Computed values

Ge (germanium) (space group P4$_{3}$2$_{1}$2) / DFT-r2SCAN / calculated E$_{g}$: 0.71 eV